Simulation summary

DFT (PBEsol) gives the Co-Ir compound CoIr₃ (I4/mmm, no. 139) a total magnetic moment per atom of 0.0 μ_B/atom.
DFT (PBEsol) predicts that Cd2Sn2P3Sb (C2) (+1.5% biaxial strain in the (010) plane) has a cell volume per atom of 27 Å³ per atom.
HSE12s predicts that paramontroseite O₂V (Pnma, no. 62) (+2.4% biaxial strain in the (010) plane) has a largest local spin magnetic moment μ_spin of 0.888 μ_B, a total energy per atom referenced to zero strain of 12.12 meV atom⁻¹ and an average in-plane normal stress (+ tensile, − compressive) of 7.485 GPa.
r2SCAN meta-GGA predicts that the Y-Ag-Al compound Y₂Ag₇Al₃ (P2/m, no. 10) has a shear modulus G of 43.9 GPa, a Young's modulus (Y) of 114 GPa, a Poisson's ratio (μ) of 0.30, a volumetric mass density of 7.29 g cm⁻³, a modulus of hydrostatic compression of 97.0 GPa and a universal anisotropy index A^U of 0.09.
r2SCAN meta-GGA predicts that MnFe15 (Pm-3m) has a shear modulus G of 71.7 GPa, a Young's modulus (Y) of 188 GPa, a Poisson's ratio (μ) of 0.31, a volumetric mass density of 7.87 g cm⁻³, a modulus of hydrostatic compression of 163 GPa and a universal anisotropy index A^U of 1.3.
r2SCAN meta-GGA gives the Mg-Ag-Au compound MgAg₂Au (I4̄m2, no. 119) a cell volume per atom of 17 Å³ per atom.
r2SCAN+rVV10 predicts that RbIn3Br4 (Cmmm) has an energy above the ground-state hull of 72 meV atom⁻¹, an E_coh per atom of 2.83 eV per atom and a volumetric mass density of 4.27 g cm⁻³.
r2SCAN meta-GGA gives the Mg-Hf-Co compound MgHf₃Co₈ (P3m1, no. 156) a D(E_F) of 1.02 per eV per atom.
rVV10 gives C₄H₂₀Al₄Cl₂P₂O₆ (P1̄, no. 2) (remark: doubtful: the cell isn't fully relaxed) a cell volume per atom of 11 Å³ per atom.
r2SCAN+rVV10 predicts that Rb4SeS (R-3m) has a m_h* (ab plane) of 6.1 m0 and a hole effective mass along the c axis of 7.2 m0.
r2SCAN with HSE06 band edges gives interstitial Zr in cubic perovskite BaO₃Zr (remark: further charges may be stable) a PL FWHM (300 K, hole capture, initial charge +3) of 0.66 eV.
r2SCAN+rVV10 predicts that PbMn2F6 (P-31m) (on the lattice of PbCo2F6) has a total magnetic moment per atom of 1.1 μ_B/atom.
r2SCAN meta-GGA predicts that Sc4CuAg3 (P4/mmm) has a reflection dip wavelength λ_dip of 520 nm and a reflectivity at the dip of 31 %.
r2SCAN meta-GGA gives the 99Ru Mössbauer spectrum of yttrium iron ruthenium silicide Y₂FeRuSi₂ (P4̄m2, no. 115) a Ru IS vs. Ru metal of -0.23 mm/s, a Mössbauer quadrupole coupling of ruthenium of -0.11 mm/s, an EFG V_zz (Ru) of -1.42 ×10²¹ V/m² and a ruthenium electric field gradient (EFG) asymmetry parameter of 0.46.
HSE06 hybrid DFT gives Bi₃S₆Sb (P2₁/m, no. 11) a theoretical bandgap of 1.5 eV.
r2SCAN meta-GGA predicts that Ba6Co2ON6 (R-3) (remark: has imaginary modes) has a most imaginary phonon frequency of -61 1/cm and a highest phonon frequency ω_max of 770 1/cm.
r2SCAN meta-GGA predicts that CRu₂ScSi (Cmcm, no. 63) has a theoretical bandgap of 0.0 eV.
r2SCAN meta-GGA predicts that the (011) surface of Ti3B4 (Immm) (ending in Ti over B) has a workfunction of 3.0 eV.
HSE06 hybrid DFT predicts that a (101̄2)-oriented surface of barium hafnium titanium oxide Ba₃Hf₂TiO₉ (P3̄m1, no. 164) (half a plane of O termination above Ba₃Hf₂TiO₃, from the bulk band edges) has a surface EA of 2.8 eV.
r2SCAN meta-GGA predicts that a (110)-oriented surface of potassium sodium antimonide KNa₂Sb (Fm3̄m, no. 225) (5.4 Å film) has a surface formation energy of 0.3 J/m².
r2SCAN with HSE06 band edges predicts that an In-on-Ge antisite in GeIn₂S₄ (Pnma, no. 62) has a ZPL (h⁺ capture at q = -1) of 0.97 eV, a Franck–Condon relaxation energy on hole trapping by the -1 charge state of 0.36 eV, a mean phonon energy ħω for hole capture at q = -1 of 22 meV, a Huang–Rhys factor S (lower bound, hole capture, q = -1) of 16.4, a classical hole capture barrier from the configuration coordinate diagram (initial charge -1) of 0.26 eV and a free-to-bound emission peak (radiative hole capture, initial q = -1) of 0.61 eV.
r2SCAN meta-GGA gives the molybdenum manganese carbide MoMn₄C₂ (Cmcm, no. 63) a largest atom-resolved magnetic moment of 3.98 μ_B, a volume magnetization μ_0M of 0.00 T, a magnitude of the spin polarization at the Fermi level of 0.00 % and an energy gain of the FM state over the most stable alternative spin configuration of -125 meV per magnetic atom.
r2SCAN meta-GGA predicts that a Ti dopant on a Mn site in V-Mo-Mn compound VMoMn₄ (F4̄3m, no. 216) (1 in 16) has a DOS within ~0.4 eV of E_F of 1.353 states/eV per atom.
r2SCAN meta-GGA gives Au4Ga2Sn (R-3m) an imaginary part of the interband dielectric function at 3 eV of 5.9 and an imaginary part of the interband dielectric function at 5 eV of 3.5.
perturbation theory (r2SCAN) gives ScSe₃Si (R3̄, no. 148) (temperature: 600, bands: hse06, carriers: electrons, doping: 19) an electronic dielectric constant supplied to AMSET of 7.2.
r2SCAN meta-GGA gives the bismuth titanium oxide Bi₂TiO₅ (Cmc2₁, no. 36) (at 300 K) a κ_L of 1.3 W m⁻¹ K⁻¹, an isotopically pure κ_ph of 1.3 W m⁻¹ K⁻¹, a lattice contribution to the thermal conductivity with 100 nm grains of 1.2 W m⁻¹ K⁻¹, a phonon thermal diffusivity D_ph of 0.62 mm²/s, a volumetric heat capacity at constant volume of 2.16 MJ/(m³ K) and an anharmonic phonon linewidth as a percentage of phonon frequency (weighted by heat capacity) of 6.0.
r2SCAN meta-GGA predicts that the zirconium aluminum sulfide Zr₄Al₂S (C2/m, no. 12) has a L* of 75, a redness (a*) of 1, a b* of 2 and a CIELAB chroma C* of 2.
r2SCAN meta-GGA gives the lithium actinium plutonium oxide LiAcPuO₅ (C2/c, no. 15) a cell volume per atom of 15 Å³ per atom.
r2SCAN+rVV10 gives the 99Ru Mössbauer spectrum of CrRuSb6 (C2/m) a Ru IS vs. Ru metal of -0.47 mm/s, a Mössbauer quadrupole coupling of ruthenium of 0.19 mm/s, an EFG V_zz (Ru) of 2.48 ×10²¹ V/m² and a ruthenium electric field gradient (EFG) asymmetry parameter of 0.21.
r2SCAN meta-GGA predicts that Ca₃O₆Te (R3̄, no. 148) has an rms displacement of Ca along c at 298 K of 0.100 Å, a square root of the mean-square displacement (MSD) of Ca along an axis normal to c at 298 K of 0.081 Å, an rms displacement of Te along c at 298 K of 0.061 Å, a square root of the mean-square displacement (MSD) of Te along an axis normal to c at 298 K of 0.056 Å, an rms displacement of O along c at 298 K of 0.106 Å and a square root of the mean-square displacement (MSD) of O along an axis normal to c at 298 K of 0.092 Å.
r2SCAN meta-GGA predicts that a (110)-oriented surface of cobalt manganese nitride CoMnN (P4/mmm, no. 123) has a workfunction of 3.8 eV.
r2SCAN meta-GGA gives the Pd-Au-Zn compound Pd₂Au₅Zn₅ (C2/m, no. 12) an absorptive part ε_2 of the interband dielectric function averaged from 800 to 2500 nm of 43.